Calculated properties

Calculations on BaCaBiTaO6 (space group R3) with HSE06 (remark: doubtful) yield a CBM effective mass of 1.03 m_e.
With GGA-PBEsol, we obtain for SnTl$_2$Cl$_6$ (space group Fm$\bar{3}$m, cubic) (+0.75% biaxial strain in the (001) plane) a CBM effective mass of 0.42 m_e.
Calculations on Cr$_2$NiSrO$_8$ (space group R$\bar{3}$, rhombohedral) with r2SCAN+U yield a CBM effective mass of 7.40 m_e.
Calculations on La8Ga2Ti2O19 (space group Pm) with r²SCAN yield a CBM effective mass of 2.90 m_e.
Calculations on PdSiSeS2 (space group C2/m) with r2SCAN+rVV10 yield a CBM effective mass of 0.55 m_e.
Calculations on C11H17ClO3Pd (space group P-1) with r2SCAN+rVV10 yield a CBM effective mass of 7.00 m_e.
Calculations on UMnTl$_2$Cl$_8$ (space group P2/m, monoclinic) with r2SCAN+U+rVV10 yield a CBM effective mass of 12.00 m_e.
With r2SCAN+rVV10, we obtain for PaCu$_2$K$_2$Te$_4$ (space group C2/m, monoclinic) a CBM effective mass of 1.10 m_e.
Calculations on BaSiF (space group R$\bar{3}$m, rhombohedral) with r²SCAN yield a CBM effective mass of 0.35 m_e.
Calculations on ordered Sn$_{0.5}$Ge$_{2.5}$N$_4$ (space group F$\bar{4}$3m, cubic) with GGA-PBEsol yield a CBM effective mass of 0.17 m_e.
With WC, we obtain for LuLiS$_2$ (space group P$\bar{3}$m1, trigonal) a CBM effective mass of 0.50 m_e.
With r²SCAN, we obtain for BiNa$_5$O$_5$ (space group C2/m, monoclinic) a CBM effective mass of 0.44 m_e.
With r²SCAN, we obtain for NbRbCl$_6$ (space group C2/m, monoclinic) (remark: doubtful) a CBM effective mass of 1.92 m_e.
With r²SCAN, we obtain for Zr$_2$N$_2$Te (space group Immm, orthorhombic) a CBM effective mass of 0.47 m_e.
Calculations on C$_{10}$H$_{18}$O$_6$ (space group P2$_1$/c, monoclinic) with r2SCAN+rVV10 yield a CBM effective mass of 1.00 m_e.
Calculations on MgHg2ZnSe4 (space group P-42m) with GGA-PBEsol (remark: doubtful: the gap is so narrow that the bands may be inverted) yield a CBM effective mass of 0.03 m_e.